Computed values

Y2PtAs2 (P63/mmc) by r²SCAN -> conventional cell volume (10 atoms) 222.7 Å³
KVN2 (C2/c) by r2SCAN+rVV10 -> conventional cell volume 296.0 Å³, number of atoms in the cell 16, volume per atom 18.50 Å³
Ir4SiGe (Pmn21) by r²SCAN -> cell volume V 166.2 Å³, number of formula units Z 2
MgAg9Al2 (P4/mmm) by r²SCAN -> cell volume V (12 atoms) 203.3 Å³
YPd2Be4 (I4/mmm) by PBEsol -> unit-cell volume (14 atoms) 175.3 Å³, volume per atom 12.52 Å³
Co6NiTa2Si2 (P3m1) by r²SCAN -> cell volume V 131.2 Å³, number of atoms in the cell 11
CoAlSn (I4mm) by PBEsol -> volume of the conventional unit cell (6 atoms) 91.67 Å³, volume per atom 15.28 Å³
Eu2NiCuAs2 (P-6m2) by MACE-MPA-0 (machine-learned potential) -> volume of the unit cell 125.2 Å³, number of atoms in the cell 6
Co2Ni2GeSi3 (Pm) by PBEsol -> cell volume 95.36 Å³, number of atoms in the cell 8, volume per atom 11.92 Å³
La2SOTe (I-4m2) by PBEsol -> conventional cell volume (Z = 2) 255.7 Å³
RbCuC2 (P42/mmc) by HSE06 -> unit cell volume 207.9 Å³, number of atoms in the cell 8, volume per atom 25.99 Å³
Rb2K2MgBi2 (R-3m) by PBEsol -> volume of the unit cell (hexagonal axes, 21 atoms) 1022 Å³
ZnGa2S4 (P21/m) by r2SCAN+rVV10 -> cell volume V (14 atoms) 280.4 Å³, volume per atom 20.03 Å³
Cs2RbBr3 (P-3m1) by HSE06 -> volume of the conventional unit cell (Z = 1) 283.1 Å³, volume per atom 47.18 Å³
Ti2CuAl9 (P-3m1) by HSE06 -> unit cell volume 185.7 Å³, number of atoms in the cell 12
Al3Ga2P5 (I-4m2) by PET-OMAD-S (machine-learned potential) -> volume of the conventional unit cell 406.5 Å³, number of formula units Z 2
K2CuCl (Cmcm) by PBEsol -> unit cell volume (Z = 4) 504.1 Å³
YTaN2 (Pnma) by r²SCAN -> volume of the unit cell (Z = 4) 200.6 Å³
VW4 (I4/m) by r²SCAN -> cell volume 153.5 Å³, number of atoms in the cell 10
rock salt SnSb by SevenNet-l3i5 (machine-learned potential) -> unit cell volume (8 atoms) 237.4 Å³
Zr4FeNiSb2 (Pm) by r²SCAN -> unit cell volume 159.2 Å³, number of formula units Z 1
CdS (P3121) by Stillinger-Weber (force field) -> conventional cell volume 146.0 Å³, number of formula units Z 3, volume per atom 24.33 Å³
MnTiO4 (P21212) by r2SCAN+U -> cell volume V (12 atoms) 116.4 Å³, volume per atom 9.700 Å³
TiTaN3 (P63/mmc) by r²SCAN -> unit cell volume (10 atoms) 135.7 Å³